DFT results

[r2SCAN] Sr2Fe2OSe2F2 (space group #139) (remark: other calculations of this phase find no net moment): total magnetization = 8.00 μB per formula unit
[r2SCAN] Zn3ScN3 (space group #160): total magnetic moment = 0.00 μB/formula unit
[r²SCAN+rVV10] cubic perovskite KPaO3: magnetic moment = 0.00 μB per formula unit
[r²SCAN+rVV10] LaThVN4 (space group #4): total spin moment = 0.00 μB per formula unit